## Y2HfP3 in I4/mmm
SevenNet-l3i5 (machine-learned potential) results
unit-cell volume: 252.8 Å³
number of formula units Z: 2

## trigonal Y2PtTe3 in P3m1, trigonal
DFT (PBE) results
conventional cell volume (6 atoms): 203.9 Å³
volume per atom: 33.98 Å³

## Mg3Cr2N6 in P1
DFT (r2SCAN) results
volume of the unit cell: 143.4 Å³
number of atoms in the cell: 11
volume per atom: 13.04 Å³

## monoclinic Pd3F10 in C2/m, monoclinic
DFT (r2SCAN) results
unit-cell volume (Z = 2): 366.6 Å³

## LaRuRhP2 in I-4m2
HSE03 results
unit cell volume (10 atoms): 175.8 Å³

## orthorhombic W2MoGe2Si4 in Fmm2, orthorhombic
DFT (PBEsol) results
cell volume V (36 atoms): 499.4 Å³

## tetragonal Au3Mg4 in I4/mmm, tetragonal
DFT (PBEsol) results
volume of the unit cell (Z = 2): 249.0 Å³
volume per atom: 17.79 Å³

## orthorhombic Cu6SnGe in Pmm2, orthorhombic
PET-OMAD-S (machine-learned potential) results
unit cell volume: 104.1 Å³
number of atoms in the cell: 8

## tetragonal Zr5Ru4Ag in P4/mmm, tetragonal
DFT (r2SCAN) results
volume of the conventional unit cell (Z = 1): 179.0 Å³

## Sc5Pd4Pt5ZnSn4 in P3m1
DFT (r2SCAN) results
cell volume (19 atoms): 348.7 Å³
volume per atom: 18.35 Å³

## hexagonal Mg3CuAl3Si2 in P-62m, hexagonal
DFT (r2SCAN) results
unit-cell volume (Z = 1): 151.3 Å³

## tetragonal InGa2AlP4 in P-4m2, tetragonal
DFT (r2SCAN) results
unit cell volume: 172.7 Å³
number of formula units Z: 1

## Pt in Im-3m
DFT (PBEsol) results
unit-cell volume: 30.40 Å³
number of atoms in the cell: 2
volume per atom: 15.20 Å³

## tetragonal MnNi12Si3 in P4/mmm, tetragonal
DFT (r2SCAN) results
cell volume V (16 atoms): 169.8 Å³

## tetragonal LaAu2Cu2 in I4/mmm, tetragonal
SOGGA results
volume of the unit cell: 189.1 Å³
number of atoms in the cell: 10

## monoclinic Tl3Sb2AsTe6 in C2/m, monoclinic
DFT (r2SCAN) results
unit cell volume: 795.1 Å³
number of formula units Z: 2

## RbSc15O4 in P-3m1
DFT (r2SCAN) results
cell volume: 797.2 Å³
number of atoms in the cell: 40

## triclinic Tl5In3Zr2Te8 in P1, triclinic
MACE-MPA-0 (machine-learned potential) results
unit cell volume (18 atoms): 624.6 Å³
volume per atom: 34.70 Å³

## Ti6IrCu in P4mm
DFT (r2SCAN) results
unit cell volume (Z = 1): 127.0 Å³

## tetragonal AlCoCu2 in P4mm, tetragonal
MACE-MPA-0 (machine-learned potential) results
cell volume (Z = 1): 47.72 Å³

## rhombohedral Y3ScO6 in R3, rhombohedral
DFT (r2SCAN) results
cell volume V (hexagonal axes): 412.4 Å³
number of formula units Z: 3

## tetragonal AgMg2GaS4 in I-42m, tetragonal
r2SCANh results
unit cell volume (Z = 2): 353.1 Å³

## rhombohedral GeBi2Se2Te2 in R-3m, rhombohedral
DFT (r2SCAN) results
volume of the unit cell (hexagonal axes, 21 atoms): 603.7 Å³
volume per atom: 28.75 Å³

## FrLi2Te2 in P4/nmm
r2SCAN+rVV10 results
cell volume V (10 atoms): 299.3 Å³
volume per atom: 29.93 Å³

## rhombohedral ZrGe5N8 in R-3m, rhombohedral
DFT (r2SCAN) results
unit cell volume (hexagonal axes, 42 atoms): 448.1 Å³

## rhombohedral Rb31Ga(BF4)2Br24Cl6 in R3m, rhombohedral
r2SCAN+rVV10 results
cell volume V (hexagonal axes, Z = 3): 7588 Å³

## HfZrSn2S4Se4 in C2/m
PET-OMat-S+D3(BJ) (machine-learned potential) results
unit-cell volume: 570.6 Å³
number of formula units Z: 2

## tetragonal Li2Sr3Sc2O5S2 in I4/mmm, tetragonal
DFT (r2SCAN) results
volume of the unit cell (Z = 2): 439.0 Å³

## rock-salt NaI
DFT (PBEsol) results
conventional cell volume (8 atoms): 261.2 Å³

## tetragonal Sc5CuGa4 in P4/mmm, tetragonal
DFT (r2SCAN) results
cell volume V: 183.2 Å³
number of atoms in the cell: 10

## Cr2MoCo in Fm-3m
DFT (PBEsol) results
remark: doubtful
unit cell volume (Z = 4): 194.4 Å³

## tetragonal ZrGeSb in P4/nmm, tetragonal
DFT (LDA) results
cell volume: 121.4 Å³
number of atoms in the cell: 6